Computed values

- GaGdF6 (Fm-3m): r²SCAN magnetic moment 7.00 μB/formula unit
- CoRu4Mo8W2 (P42/mnm): GGA-PBE net magnetic moment 0.00 μB/formula unit